First-principles data

Sb<sub>8</sub>Se<sub>3</sub>S<sub>9</sub> (P-1, No. 2) was studied in r²SCAN+rVV10, where its Sb-projected mean phonon frequency equals 102 cm^-1, its Se-projected mean phonon frequency equals 135 cm^-1 and its S-projected mean phonon frequency equals 209 cm^-1. Within r2SCAN, Lu<sub>2</sub>SiO<sub>5</sub> (P2<sub>1</sub>/c, No. 14) is found to have a Lu-projected mean phonon frequency of 138 cm^-1, a Si-projected mean phonon frequency of 588 cm^-1 and an O-projected mean phonon frequency of 478 cm^-1. InAlSb2 (R3m) was studied in r²SCAN+rVV10, where its In-projected mean phonon frequency equals 120 cm^-1, its Al-projected mean phonon frequency equals 264 cm^-1 and its Sb-projected mean phonon frequency equals 122 cm^-1. Within r²SCAN+rVV10, AlSiTe<sub>3</sub> (P-31m, No. 162) is found to have an Al-projected mean phonon frequency of 215 cm^-1, a Si-projected mean phonon frequency of 340 cm^-1 and a Te-projected mean phonon frequency of 103 cm^-1. Within r²SCAN+rVV10, TlK<sub>2</sub>Br<sub>3</sub> (Immm, No. 71) is found to have a K-projected mean phonon frequency of 113 cm^-1, a Tl-projected mean phonon frequency of 43 cm^-1 and a Br-projected mean phonon frequency of 75 cm^-1. Within r2SCAN, CdPr (Pm-3m, No. 221) is found to have a Pr-projected mean phonon frequency of 84 cm^-1 and a Cd-projected mean phonon frequency of 75 cm^-1. CaFe2Sb2(PO4)6 (R-3) was studied in r²SCAN+U, where its Ca-projected mean phonon frequency equals 169 cm^-1, its Fe-projected mean phonon frequency equals 256 cm^-1, its Sb-projected mean phonon frequency equals 245 cm^-1, its P-projected mean phonon frequency equals 648 cm^-1 and its O-projected mean phonon frequency equals 518 cm^-1. BiGaPd<sub>2</sub>Ti<sub>2</sub> (I-42d, No. 122) was studied in r2SCAN, where its Ti-projected mean phonon frequency equals 209 cm^-1, its Pd-projected mean phonon frequency equals 151 cm^-1, its Ga-projected mean phonon frequency equals 159 cm^-1 and its Bi-projected mean phonon frequency equals 107 cm^-1. Within r²SCAN+U, MoU<sub>3</sub>K<sub>4</sub>O<sub>12</sub> (I4/mmm, No. 139) is found to have a K-projected mean phonon frequency of 128 cm^-1, a U-projected mean phonon frequency of 173 cm^-1, a Mo-projected mean phonon frequency of 195 cm^-1 and an O-projected mean phonon frequency of 333 cm^-1. Within r2SCAN, PdZnMgO<sub>4</sub> (Imma, No. 74) is found to have a Mg-projected mean phonon frequency of 358 cm^-1, a Zn-projected mean phonon frequency of 180 cm^-1, a Pd-projected mean phonon frequency of 269 cm^-1 and an O-projected mean phonon frequency of 481 cm^-1. Within r2SCAN, MgAs2O6 (P63/mcm) is found to have a Mg-projected mean phonon frequency of 231 cm^-1, an As-projected mean phonon frequency of 328 cm^-1 and an O-projected mean phonon frequency of 527 cm^-1. TaBiO<sub>4</sub> (P-1, No. 2) was studied in r2SCAN, where its Bi-projected mean phonon frequency equals 98 cm^-1, its Ta-projected mean phonon frequency equals 178 cm^-1 and its O-projected mean phonon frequency equals 412 cm^-1. CoTe<sub>6</sub>O<sub>13</sub> (P-1, No. 2) was studied in r²SCAN+U, where its Co-projected mean phonon frequency equals 183 cm^-1, its Te-projected mean phonon frequency equals 175 cm^-1 and its O-projected mean phonon frequency equals 404 cm^-1. BiLa<sub>3</sub>O<sub>7</sub> (Cmcm, No. 63) was studied in r2SCAN, where its La-projected mean phonon frequency equals 133 cm^-1, its Bi-projected mean phonon frequency equals 159 cm^-1 and its O-projected mean phonon frequency equals 356 cm^-1. Within r²SCAN+rVV10, La<sub>2</sub>TeS<sub>2</sub> (P-3m1, No. 164) is found to have a La-projected mean phonon frequency of 107 cm^-1, a Te-projected mean phonon frequency of 89 cm^-1 and a S-projected mean phonon frequency of 227 cm^-1. Within r2SCAN, PdAlCrO6 (P42nm) is found to have a Pd-projected mean phonon frequency of 275 cm^-1, an Al-projected mean phonon frequency of 393 cm^-1, a Cr-projected mean phonon frequency of 318 cm^-1 and an O-projected mean phonon frequency of 499 cm^-1. Within r²SCAN+rVV10, In<sub>2</sub>ZnTe<sub>3</sub>S (P1, No. 1) is found to have a Zn-projected mean phonon frequency of 135 cm^-1, an In-projected mean phonon frequency of 118 cm^-1, a Te-projected mean phonon frequency of 106 cm^-1 and a S-projected mean phonon frequency of 233 cm^-1. Within r2SCAN, Sc<sub>4</sub>Au<sub>3</sub>LaO<sub>12</sub> (Im-3, No. 204) is found to have a La-projected mean phonon frequency of 126 cm^-1, an Au-projected mean phonon frequency of 153 cm^-1, a Sc-projected mean phonon frequency of 272 cm^-1 and an O-projected mean phonon frequency of 439 cm^-1. Ba2Cu2Te2S (C2/m) was studied in r²SCAN+rVV10, where its Ba-projected mean phonon frequency equals 84 cm^-1, its Cu-projected mean phonon frequency equals 92 cm^-1, its Te-projected mean phonon frequency equals 99 cm^-1 and its S-projected mean phonon frequency equals 221 cm^-1. Within r2SCAN, Sc<sub>2</sub>O<sub>3</sub> (R-3c, No. 167) is found to have a Sc-projected mean phonon frequency of 286 cm^-1 and an O-projected mean phonon frequency of 423 cm^-1. CuLaBaS<sub>3</sub> (Pnma, No. 62) was studied in r2SCAN, where its Ba-projected mean phonon frequency equals 94 cm^-1, its La-projected mean phonon frequency equals 105 cm^-1, its Cu-projected mean phonon frequency equals 111 cm^-1 and its S-projected mean phonon frequency equals 217 cm^-1. Within r2SCAN, Li2PtGa (F-43m) is found to have a Li-projected mean phonon frequency of 360 cm^-1, a Pt-projected mean phonon frequency of 87 cm^-1 and a Ga-projected mean phonon frequency of 149 cm^-1. Within r2SCAN, BaPd2S4 (P21/m) is found to have a Ba-projected mean phonon frequency of 74 cm^-1, a Pd-projected mean phonon frequency of 153 cm^-1 and a S-projected mean phonon frequency of 265 cm^-1. Within r²SCAN+rVV10, Bi<sub>2</sub>AgF<sub>12</sub> (P-1, No. 2) is found to have an Ag-projected mean phonon frequency of 150 cm^-1, a Bi-projected mean phonon frequency of 146 cm^-1 and a F-projected mean phonon frequency of 285 cm^-1.